Computed values

r2SCAN+rVV10 run on Pm-3m Pd3Sn(111) on I4/mcm Mo5Si3(101) finished: work of separation = 3.34 J/m², shortest interatomic distance across the interface = 2.42 Å, ΔΦ (Pd3Sn relative to Mo5Si3) = 0.30 eV
revTPSS run on ZnHfN2 (zinc hafnium nitride) in R-3m finished: conduction-band effective mass = 0.55 mₑ